Calculated properties

We ran r2SCAN+rVV10 with HSE06 band edges on the phosphorus self-interstitial in trigonal BaMg2P2 (space group P-3m1, no. 164) (under the most favorable growth conditions for the defect) (remark: further charges may be stable) and found that its formation energy (charge +3, Fermi level at VBM) is 0.44 eV, its formation energy (charge +2, Fermi level at VBM) is 0.94 eV, its formation energy (charge +1, Fermi level at VBM) is 1.41 eV, its formation energy (charge 0, Fermi level at VBM) is 2.59 eV, its formation energy (charge -1, Fermi level at VBM) is 3.62 eV and its formation energy (charge -2, Fermi level at VBM) is 6.17 eV.
When aluminum on the zinc site in orthorhombic BeO3Zn2 (space group Imm2, no. 44) (under the most favorable growth conditions for the defect) is calculated with r2SCAN with HSE06 band edges (remark: further charges may be stable), the formation energy (charge +1, Fermi level at VBM) is -2.38 eV and the formation energy (charge 0, Fermi level at VBM) is 1.13 eV.
When La on Hg's site in HgGa4P4Se (space group R3m) (in the growth that favours it most) is calculated with r2SCAN with HSE06 band edges, the formation energy (charge +1, Fermi level at VBM) is 1.50 eV and the formation energy (charge -1, Fermi level at VBM) is 4.26 eV.
We ran r2SCAN with HSE06 band edges on N vacancy in ScAlN2 (space group Pmc21) (site 2a at 0 0.18 0.56, in the growth that favours it most) and found that its formation energy (charge +3, Fermi level at VBM) is -3.39 eV, its formation energy (charge +2, Fermi level at VBM) is -2.68 eV, its formation energy (charge +1, Fermi level at VBM) is -1.35 eV, its formation energy (charge 0, Fermi level at VBM) is 1.46 eV, its formation energy (charge -1, Fermi level at VBM) is 4.65 eV and its formation energy (charge -2, Fermi level at VBM) is 8.75 eV.
When Mg on Ga's site in chalcopyrite InGaP2 (space group I-42d) (in the growth that favours it most) is calculated with r2SCAN with HSE06 band edges, the formation energy (charge +1, Fermi level at VBM) is 2.09 eV, the formation energy (charge 0, Fermi level at VBM) is 1.33 eV and the formation energy (charge -1, Fermi level at VBM) is 1.37 eV.
We ran r2SCAN with HSE06 band edges on F on O's site in SrGa2O4 (space group P21/c) (site 4e at 0.23 0.75 0.29, in the growth that favours it most) and found that its formation energy (charge +1, Fermi level at VBM) is -2.33 eV and its formation energy (charge -1, Fermi level at VBM) is 6.57 eV.
When nitrogen on the tellurium site in tetragonal ordered Hg0.5Zn0.5Te (space group P-4m2, no. 115) (under the most favorable growth conditions for the defect) is calculated with r2SCAN+rVV10 with HSE06 band edges, the formation energy (charge 0, Fermi level at VBM) is 3.68 eV and the formation energy (charge -1, Fermi level at VBM) is 3.70 eV.
When cobalt on the barium site in rock-salt baria (space group Fm-3m, no. 225) (under the most favorable growth conditions for the defect) is calculated with r2SCAN with HSE06 band edges (remark: further charges may be stable), the formation energy (charge 0, Fermi level at VBM) is 2.02 eV, the formation energy (charge -1, Fermi level at VBM) is 4.17 eV and the formation energy (charge -2, Fermi level at VBM) is 7.88 eV.
We ran r2SCAN+rVV10 with HSE06 band edges on nitrogen on the selenium site in monoclinic Ag2CdGeSe3Te (space group Cm, no. 8) (Wyckoff 2a (0.85, 0, 0.71), at the chemical potential limit that most favors the defect) and found that its formation energy (charge 0, Fermi level at VBM) is 3.17 eV and its formation energy (charge -1, Fermi level at VBM) is 3.21 eV.
When a thulium-on-rubidium antisite defect in monoclinic O12P4RbTm (space group P21/c, no. 14) (under the most favorable growth conditions for the defect) is calculated with r2SCAN with HSE06 band edges (remark: further charges may be stable), the formation energy (charge +2, Fermi level at VBM) is -4.49 eV, the formation energy (charge +1, Fermi level at VBM) is 0.35 eV and the formation energy (charge 0, Fermi level at VBM) is 7.78 eV.
When an arsenic-on-gallium antisite defect in orthorhombic As3Ga5S3 (space group Pmm2, no. 25) (Wyckoff 1a (0, 0, 0), at the chemical potential limit that most favors the defect) is calculated with r2SCAN with HSE06 band edges (remark: further charges may be stable), the formation energy (charge +2, Fermi level at VBM) is 0.51 eV, the formation energy (charge +1, Fermi level at VBM) is 0.90 eV and the formation energy (charge 0, Fermi level at VBM) is 1.76 eV.
When oxygen on the arsenic site in cubic As4GeNa8 (space group Fd-3m, no. 227) (under the most favorable growth conditions for the defect) is calculated with r2SCAN with HSE06 band edges, the formation energy (charge +1, Fermi level at VBM) is 0.77 eV and the formation energy (charge 0, Fermi level at VBM) is 1.45 eV.
When an aluminum-on-yttrium antisite defect in huntite-type yttrium aluminium borate (under the most favorable growth conditions for the defect) is calculated with r2SCAN with HSE06 band edges, the formation energy (charge 0, Fermi level at VBM) is 1.99 eV, the formation energy (charge -1, Fermi level at VBM) is 8.11 eV and the formation energy (charge -2, Fermi level at VBM) is 14.86 eV.
We ran r2SCAN with HSE06 band edges on zirconium on the scandium site in half-Heusler AuScSn (space group F-43m, no. 216) (under the most favorable growth conditions for the defect) and found that its formation energy (charge +1, Fermi level at VBM) is -0.11 eV and its formation energy (charge 0, Fermi level at VBM) is 0.18 eV.
We ran r2SCAN with HSE06 band edges on interstitial fluorine in diamond (carbon) (under the most favorable growth conditions for the defect) and found that its formation energy (charge +1, Fermi level at VBM) is 10.59 eV and its formation energy (charge 0, Fermi level at VBM) is 13.98 eV.
When magnesium on the indium site in monoclinic AgInTe3Zn (space group Cm, no. 8) (under the most favorable growth conditions for the defect) is calculated with r2SCAN+rVV10 with HSE06 band edges, the formation energy (charge 0, Fermi level at VBM) is 0.55 eV and the formation energy (charge -1, Fermi level at VBM) is 0.58 eV.